r2SCAN gives nitrogen in an interstitial position in cubic Ni8Pd3As4 (space group Fm-3m) an interstitial nitrogen binding energy of -2.53 eV, a ΔV_rel(N_i) of 14.0 Å^3 and a difference in total cell magnetic moment (with minus without one interstitial N atom) of 0.00 μ_B. r2SCAN predicts that a neutral Ca vacancy in CaCuP2O7 (space group P21/c) (Ca-rich) has a formation energy before geometry optimization of 11.67 eV and a ΔM_net of 0.1 μ_B. r2SCAN predicts that rhombohedral SrSi(BO3)2 (space group R-3) has a principal EFG component V_zz at the Sr site of -5.68 ×10²¹ V/m², a Sr-site field-gradient asymmetry parameter of 0.00, a magnitude of C_Q(Sr) of 41.9 MHz, a highest NQR transition frequency for Sr of 6.99 MHz, a principal EFG component V_zz at the Si site of 0.36 ×10²¹ V/m² and a Si-site field-gradient asymmetry parameter of 0.00. r2SCAN+rVV10 gives monoclinic PbMgSn2Br8 (space group P2/m) a principal EFG component V_zz at the Pb site of -8.06 ×10²¹ V/m², a Pb-site field-gradient asymmetry parameter of 0.83, a principal EFG component V_zz at the Mg site of 0.31 ×10²¹ V/m², a Mg-site field-gradient asymmetry parameter of 0.44, a magnitude of C_Q(Mg) of 1.48 MHz and a highest NQR transition frequency for Mg of 0.430 MHz. r2SCAN gives hexagonal Sc3Ru3Ge2As (space group P-62m) a CIELAB lightness L* of 74, a color coordinate a* of 2, a CIELAB b* (+ yellow, − blue) of -2 and a CIELAB chroma of 3. PBEsol with the coupling to phonons gives orthorhombic PaTcGe (space group Pnma) a linear specific heat coefficient of 8.26 mJ/(mol K²). r2SCAN predicts that cubic Ba2RhCuZn6 (space group Fm-3m) has an absorption cross section per unit volume of a small sphere in water from 400 to 700 nm of 14 μm²/μm³ and an absorption cross section per unit volume of a small sphere in water from 700 to 1350 nm of 7.7 μm²/μm³. r2SCAN predicts that tetragonal ZrInGa2 (space group P4/mmm) has a computed E_g of 0.0 eV. r2SCAN gives monoclinic Co2Ge3 (space group C2/c) a modulus of hydrostatic compression of 126 GPa. PBEsol+D3(BJ) gives tetragonal CH4N2O (space group P-421m) (pressurized to 3 GPa) a directional harmonic mean hole mass ⟨1/m_h*⟩⁻¹ of 4.783 m_0. r2SCAN gives orthorhombic LAO (space group Cmcm) a net spin moment of 0.0 Bohr magnetons per atom. HSE06 with spin–orbit coupling predicts that AlAs0.625Sb0.375/In0.875Al0.125As on InP(001) has a band offset CBM(In0.875Al0.125As) − CBM(AlAs0.625Sb0.375) of -0.817 eV, a band offset VBM(AlAs0.625Sb0.375) − VBM(In0.875Al0.125As) of -0.106 eV, a computed bandgap of AlAs0.625Sb0.375 of 1.523 eV and a computed bandgap of In0.875Al0.125As of 0.600 eV. HSE06 gives orthorhombic Ba2NbOS3 (space group Immm) a computed E_g of 0.3 eV. r2SCAN gives orthorhombic LaY2Mg3Pt3 (space group Amm2) a bulk modulus K of 85 GPa. r2SCAN gives tetragonal BaHg2O2Cl2 (space group P4/mbm) a root mean square atomic displacement (Cl, ∥ c, 298 K) of 0.125 Å and an rms displacement of Cl perpendicular to c at 298 K of 0.156 Å. r2SCAN+U predicts that BeFe2PaO6 (space group P1) has a separation of the two highest valence bands in the VBM spin channel of 1.12 eV. HSE06 predicts that AgGaZn5 (space group P4/mmm) (remark: doubtful) has a DOS within ~0.2 eV of E_F of 0.270 states/eV per atom. r2SCAN with spin–orbit coupling predicts that Ag2InAlO4 (space group P-3m1) (remark: The undoped crystal's own electrons and holes change the coefficient by 10 μV/K or more up to 10¹⁸ per cm³ at 900 K, and the second set's often at heavier doping and lower temperature too. Those values hang on the gap, and on giving electrons and holes the same relaxation time. r2SCAN usually makes a gap too narrow. HSE06 gives these bands a gap of 2.03 eV) has an intrinsic S_aa(900 K) of -247 uV/K and a thermoelectric power of the undoped crystal parallel to the c axis at 900 K of -515 uV/K. r2SCAN shifted to the HSE06 gap gives orthorhombic ordered Sn0.75Ge0.25O2 (space group Immm) a refractive index for 589 nm light polarised parallel to the a-axis of 2.03, a refractive index along the b axis at 589 nm of 1.96 and a refractive index for 589 nm light polarised parallel to the c-axis of 1.95. r2SCAN+rVV10 shifted to the HSE06 gap predicts that trigonal CdHfBr6 (space group P-31c) has an ordinary-ray index of refraction at a wavelength of 589 nm of 2.11 and a refractive index for 589 nm light polarised parallel to the c-axis of 2.07. r2SCAN predicts that AgCu2PSe4 (space group I-42m) has a computed E_g of 0.5 eV. r2SCAN predicts that cubic TaRuAs (space group F-43m) has a one-dimensional r.m.s. amplitude of vibration of tantalum atoms at 0 K of 0.027 Å, a one-dimensional r.m.s. amplitude of vibration of ruthenium atoms at 0 K of 0.031 Å and a one-dimensional r.m.s. amplitude of vibration of arsenic atoms at 0 K of 0.036 Å. r2SCAN+rVV10, with faces that a learned potential relaxed and DFT didn't predicts that orthorhombic BaLaZn3 (space group Cmcm) has an energy of formation of a 5 nm nanocrystal based on surface slabs optimised with an ML potential instead of DFT of -0.112 eV/atom. r2SCAN gives TlSe-type KInS2 a root mean square atomic displacement (K, ∥ c, 298 K) of 0.137 Å, an rms displacement of K perpendicular to c at 298 K of 0.154 Å, a root mean square atomic displacement (In, ∥ c, 298 K) of 0.094 Å, an rms displacement of In perpendicular to c at 298 K of 0.126 Å, a root mean square atomic displacement (S, ∥ c, 298 K) of 0.111 Å and an rms displacement of S perpendicular to c at 298 K of 0.122 Å.